Calculated properties

compound	functional	remark	optical constant n at 633 nm
amorphous In55Zn31Al14 oxide	r2SCAN with HSE06's shift	a learned potential made the glass	2.056
Zn0.39In0.37Hf0.24Ox glass	r2SCAN with HSE06's shift	a learned potential made the glass	2.071
Si0.924C0.076:H glass (34 at.% H, mass density 2.059 g cm⁻³)	r2SCAN with HSE06's shift	a learned potential made the glass; this method failed a lab check: refractive index	3.587
tin zinc indium oxide glass (Sn0.79Zn0.14In0.07O1.825)	r2SCAN with HSE06's shift	a learned potential made the glass	2.100